Formula	Space group	Case	Method	Remark	Grain-interior phonon thermal conductivity parallel to a at 100 nm grain size [W m-1 K-1]	Lattice contribution to the thermal conductivity along b within one grain of size 100 nm [W m-1 K-1]	c-axis lattice thermal conductivity of a single 100 nm grain [W m-1 K-1]
LiCoF$_{4}$	P2$_{1}$/c	calculated at 300 K	r²SCAN+U	-	2.4	3.2	4.1
ZnNiF$_{6}$	R-3	calculated at 600 K	r²SCAN+U	-	2.4	2.4	3.2
Ag2GaAlO4	P-3m1	at 300 K	r2SCAN meta-GGA	-	20	20	13
Bi2MgSe4	R-3m	at 300 K	r²SCAN+rVV10	-	2.0	2.0	0.39
V$_{3}$Si$_{2}$O$_{8}$	Pc	calculated at 600 K	r²SCAN+U	-	5.0	5.0	5.2
Mg$_{2}$GeO$_{4}$	Imma	calculated at 600 K	r2SCAN meta-GGA	-	5.6	7.5	6.2
Zr$_{2}$ON$_{2}$	I4/mmm	calculated at 300 K	r2SCAN meta-GGA	-	12	12	9.6
SrGaPO	P63mc	at 300 K	r2SCAN meta-GGA	-	7.9	7.9	3.6
Ce$_{3}$MnGaS$_{7}$	P6$_{3}$	calculated at 300 K	r2SCAN meta-GGA	-	1.0	1.0	1.6
V$_{2}$Fe$_{3}$Ge$_{2}$	R3m	calculated at 600 K	r2SCAN meta-GGA	-	7.0	7.0	6.2
Cu$_{2}$ZnHfS$_{4}$	I-42m	calculated at 300 K	r2SCAN meta-GGA	-	2.4	2.4	2.1
Ca$_{9}$Sn$_{3}$N$_{2}$	P-3m1	calculated at 300 K	r2SCAN meta-GGA	metallic, and in good metals electrons carry most of the heat; the lattice part leaves out scattering by electrons, so may be too high	2.4	2.4	2.1